When monoclinic Al5Ni2Ru3 (space group P2/m, No. 10) ((001) biaxial strain, ε = -0.75%) is calculated with r²SCAN, the longest Ni–X distance (X = first-shell neighbor) is 3.000 Å and the out-of-plane strain ε⊥ for the (001) orientation is 0.553 %.

We ran HSE on the (110) facet of beta-Mo2HfO8 (space group C2/c, No. 15) (O-terminated, with half a plane of Mo, O, O, 2 O and MoO beneath, from the bulk band edges) and found that its VBM depth below vacuum is 10.72 eV.

When amorphous Al0.76Ti0.24O1.62 is calculated with r²SCAN (remark: a learned potential made the glass), the static dielectric constant ε0 is 12.722.

We ran vdW-DF2 on monoclinic NbLaPb2O6 (space group C2/m, No. 12) and found that its cell volume per atom is 16.6 Å³/atom.

When potassium incorporated on the rubidium sublattice in orthorhombic Mg3Rb4H10 (space group Cmce, No. 64) (8f (0, 0.04, 0.36), at equilibrium with the competing phases the host would decompose into) is calculated with r2SCAN with HSE06 band edges, the defect formation energy at the valence band maximum (q = +2) is -2.78 eV and the defect formation energy at the valence band maximum (q = 0) is 0.08 eV.

When orthorhombic Sn2Ir2Sc (space group Pmmn, No. 59) is calculated with r²SCAN, the formation enthalpy is -0.65 eV/atom.

We ran GGA-PBEsol on Cu4As (space group I4/m) and found that its density of electronic states g(E) within roughly 0.2 eV on either side of the Fermi level is 0.298 states/eV per atom.

When MoTc6C (space group R-3) (spin-orbit: if heavy) is calculated with isotropic Eliashberg theory in r2SCAN, the Tc (isotropic Migdal–Eliashberg) is 22.8 K.

When CsFeI3 (space group C2/m) is calculated with HSE, the largest local spin magnetic moment μ_spin is 3.504 Bohr magnetons.

We ran r²SCAN on rhombohedral CaAl2O7B2 (space group R-3c, No. 167) and found that its D_calc is 2.41 g/cm³, its formation energy ΔEcp relative to the most competing phases is 20 meV atom⁻¹ and its E_coh is 6.53 eV/atom.

We ran GGA-PBEsol on tetragonal BSi2As (space group I-42d, No. 122) (+1.5% biaxial strain in (001), no Poisson relaxation) and found that its lowest zone-centre optic mode frequency (negative when imaginary) is 144.6 cm-1.

When Ni4Sn3Sb9 (space group Cm) is calculated with r²SCAN, the cell volume per atom is 23.9 Å³/atom.

We ran r2SCAN+rVV10 with HSE06 band edges on a vacant tellurium site in cubic TaCu3Te4 (space group P-43m, No. 215) (optimal growth conditions for forming the defect) and found that its defect formation energy at the valence band maximum (q = +2) is 3.06 eV, its defect formation energy at the valence band maximum (q = +1) is 2.77 eV, its defect formation energy at the valence band maximum (q = 0) is 3.26 eV, its defect formation energy at the valence band maximum (q = -1) is 4.67 eV and its defect formation energy at the valence band maximum (q = -2) is 6.60 eV.

We ran r2SCAN + SOC on Ba3Bi2MgO9 (space group P-3m1) (remark: The undoped crystal's own electrons and holes change the coefficient by 10 μV/K or more up to 10²¹ per cm³ at 300 K, up to 10²¹ at 600 K and up to 10²¹ at 900 K, and the second set's often at heavier doping and lower temperature too. Those values, of which some even have their sign reversed, hang on the overlap, and on giving electrons and holes the same relaxation time. r2SCAN can close a real gap. HSE06 gives these bands a gap of 0.74 eV) and found that its undoped conductivity σ divided by scattering time τ at 300 K is 2.8 ×10¹⁸ per Ω m s, its undoped conductivity σ divided by scattering time τ at 600 K is 5.9 ×10¹⁸ per Ω m s and its undoped conductivity σ divided by scattering time τ at 900 K is 9.5 ×10¹⁸ per Ω m s.

When monoclinic EuNO5H2 (space group P21, No. 4) is calculated with HSE, the theoretical E_gap is 3.56 eV.

We ran r²SCAN on Sc3P2S (space group P-3m1) and found that its shear modulus of elasticity is 72.3 GPa, its tensile modulus is 175 GPa, its lateral contraction ratio ν is 0.21, its D_calc is 3.43 g/cm³, its inverse volume compressibility is 101 GPa and its universal anisotropy is 0.25.

When holes in kieserite-type MgSeO4·H2O (space group C2/c) is calculated with HSE06 + SOC, the peak relaxation-time-normalized power factor at 300 K is 6.8 ×10¹⁰ W/(m K² s), the peak relaxation-time-normalized power factor at 600 K is 14 ×10¹⁰ W/(m K² s) and the peak relaxation-time-normalized power factor at 900 K is 17 ×10¹⁰ W/(m K² s).

We ran r²SCAN on orthorhombic NiCoV2Nb2 (space group Amm2, No. 38) and found that its Ni quadrupolar coupling magnitude is 11.7 MHz and its frequency of the uppermost Ni NQR line is 6.76 MHz.

When tetragonal RhRuLa2B2N2 (space group P-4m2, No. 115) is calculated with r²SCAN, the bulk modulus is 176 GPa.

We ran r²SCAN on Mn5FeAs4 (space group P-4m2) and found that its cell volume per atom is 19.9 Å³/atom.

When triclinic HgRhS2O8 (space group P-1, No. 2) is calculated with r2SCAN shifted to the HSE06 gap, the principal refractive index at 589 nm (47° from a) is 1.89, the 589 nm refractive index along an indicatrix axis inclined at 30° to b is 2.11 and the refractive index (589 nm, 17° from c) is 2.51.

When a neutral vacant copper site in tetragonal CuCo3 (space group P4/mmm, No. 123) (supercell size: 32 atoms) is calculated with PBEsol+DMFT, the maximum long-time d-shell magnetic moment in the paramagnetic phase is 0.940 Bohr magnetons and the max. instantaneous d moment is 1.656 Bohr magnetons.

We ran r²SCAN on triclinic Bi2Ca2O5 (space group P-1, No. 2) and found that its bulk-to-shear modulus ratio is 1.74, its longitudinal sound velocity vL is 3.62 km s⁻¹, its S-wave velocity VS is 2.07 km s⁻¹, its vm is 2.30 km s⁻¹, its Debye temperature θD is 268 K and its theoretical minimum κL is 0.66 W m-1 K-1.

We ran r2SCAN+rVV10 on AgAlTe2(110) on HfS3(001) and found that its interfacial work of separation is 0.20 J/m2, its shortest interatomic distance across the interface is 3.63 Å and its dipole potential step across the interface is 0.02 eV.

When tetragonal In3Cs (space group I-4m2, No. 119) (300 K) is calculated with r²SCAN, the lattice thermal conductivity along the a axis is 0.54 W m-1 K-1, the b-axis lattice thermal conductivity is 0.54 W m-1 K-1 and the lattice thermal conductivity along the c axis is 0.56 W m-1 K-1.

We ran r2SCAN+rVV10 on monoclinic FeLuRbS3 (space group P21/m, No. 11) and found that its theoretical minimum direct band gap is 0.24 eV.

We ran rVV10 on a neutral S vacancy (site 4 of 4) in NbMo2ReS8 (space group Imm2) (24-atom cell) and found that its theoretical width of the largest electronic gap close to EF is 0.328 eV and its theoretical HOMO-LUMO energy gap ΔEHL is 0.328 eV.

When the (110) facet of tetragonal Bi3Ga4As (space group I-42m, No. 121) is calculated with r²SCAN, the surface energy is 0.45 J/m2.

When BaMoPO6 (space group P312) is calculated with GGA-PBEsol, the c44 is 35.99 GPa, the largest local spin magnetic moment μ_spin is 0.774 Bohr magnetons, the Poisson's ratio from the Hill-averaged bulk and shear moduli is 0.329, the longitudinal wave velocity of the polycrystalline aggregate is 5.950 km s⁻¹, the shear sound speed (polycrystalline) is 3.002 km s⁻¹ and the θD^el is 420.7 K.

We ran PET-MAD-S 1.6+D3(BJ) (machine-learned potential) on SrCaBiBr (space group R3m) and found that its lowest zone-centre optic mode frequency (negative when imaginary) is 57.79 cm-1.

We ran r²SCAN on monoclinic Ce3NCl3 (space group P21/m, No. 11) and found that its theoretical E_gap is 0.00 eV.

When interstitial oxygen in cubic HfOS (space group P213, No. 198) (optimal growth conditions for forming the defect) is calculated with r2SCAN with HSE06 band edges, the defect formation energy E^f for a mid-gap Fermi level is 2.93 eV.